Q: What does r2SCAN meta-GGA give for ordered Hg0.5Zn0.5C2N2S2 (No. 82)?
A: The static k value is 5.4.